DFT results

Formula  Symmetry  Case  Method  Remark  Result
Be$_3$HgTe$_4$  No. 5  -  HSEsol  -  atomic volume 24.4 Å³ per atom
Au$_2$F$_8$Mg  No. 14  (001) face, F-terminated, with F and Au beneath, from the bulk band edges  r2SCAN meta-GGA  -  surface IP 9.96 eV
Sr3PBr3  I4132  -  HSE06 hybrid DFT  -  computed direct gap E$_g$^dir 2.75 eV
GaSiY  No. 194  -  r2SCAN meta-GGA  -  maximum ρλ over the transport axes 46.2 ×10⁻¹⁶ Ω m²
SrCaCuO2Br2  I4mm  -  r2SCAN+rVV10  -  energy separation to the next valence band of the same spin 0.64 eV
I4/mmm Hf$_3$Te$_2$(001)/Fm$\bar{3}$m Cu(100) interface  -  -  r2SCAN+rVV10  -  work per unit area to separate the interface into two free surfaces 1.02 J/m²; d$_{min}$ (film–substrate) 2.69 Å; work function of Hf$_3$Te$_2$ minus that of Cu -0.590 eV
Ga$_2$InSe$_4$  No. 111  -  r2SCAN+rVV10  -  small-sphere absorption in water over the 400–700 nm range 2.8 μm²/μm³; small-sphere absorption in water over the 700–1350 nm range 21 μm²/μm³
InPt$_2$Sr$_8$  No. 12  -  r2SCAN meta-GGA  -  bare plasma frequency ω$_{pl}$ 2.10 eV; rms electron group velocity at E$_F$ 2.79 ×10⁵ m/s; product of resistivity and mean free path 33.9 ×10⁻¹⁶ Ω m²; minimum unscreened plasma frequency 1.92 eV; maximum plasma frequency 2.18 eV; product of resistivity and electron mean free path along the most favourable axis 31.5 ×10⁻¹⁶ Ω m²
Al$_2$Sc$_9$Zr  No. 123  point defect Si$_\text{Al}$, 1/4 substitution  BEEF-vdW  -  substitution energy -0.29 eV
AgO$_6$ScSi$_2$  No. 15  -  r2SCAN meta-GGA  -  ω$_{max}$ 1114 cm-1; highest zone-centre LO frequency 1114 cm-1; phonon band center 451 cm-1; Debye temperature from the first moment of the phonon density of states 865 K; largest frequency gap in the phonon band structure 122 cm-1; zero-point energy 83.9 meV atom⁻¹
Mg$_2$Pb$_2$S$_5$Sn  No. 160  pressurized to 4 GPa  PET-MAD-S 1.6 (machine-learned potential)  -  lowest ω$_{opt}$(Γ) (< 0 if imaginary) 40.67 cm-1
K4Pu3HfS8  R-3m  -  r2SCAN+rVV10  -  magnetic moment per atom 1.00 μB/atom
Ac$_2$I$_2$S  No. 166  -  r2SCAN+rVV10  -  interband ε$_2$ at 0.5 eV 42; interband ε$_2$ at 0.75 eV 36; interband ε$_2$ at 1 eV 9.3; interband ε$_2$ at 1.25 eV 3.9; interband ε$_2$ at 1.5 eV 2.4; interband ε$_2$ at 2 eV 3.1
amorphous HfAlO$_x$ (Hf:Al = 86:14)  -  -  r2SCAN+rVV10  a learned potential made the glass  material density 8.807 g/cm³; Young's modulus E 154.401 GPa; average cation coordination number 6.177; average bond length d$_{avg}$ 2.078 Å; formation energy per atom -3.667 eV atom⁻¹
Ba2Lu2O5  Ima2  -  r2SCAN with independent particles and HSE06's gap, at long wavelengths  -  IPA birefringence Δn(0) in the static limit 0.016; independent-particle refractive index in the long-wavelength limit 1.90
vacancy-ordered double perovskite Rb2ZrCl6  Fm-3m  -  r2SCAN+rVV10  -  band-gap shift per unit pressure -60.7 meV/GPa; computed change in band gap per unit volumetric strain 1.10 eV; computed hydrostatic deformation potential of the lowest direct gap (dE/d ln V) 1.10 eV; B 18.1 GPa